1. Fe7C3 (Pnma): PBE0 (remark: it relaxed far from the starting structure) volume of the unit cell 397.6 Å³, number of atoms in the cell 40
2. TaTe4 (P4/mcc): SCAN volume of the unit cell 296.4 Å³, number of formula units Z 2, volume per atom 29.64 Å³